compound & theory & remark & computed forbidden gap width of the dielectric [eV] \\
\hline
amorphous Zr0.7P0.3O1.84N0.2 on 4H-SiC & dielectric-dependent PBE0 & a learned potential made the glass & 5.969 \\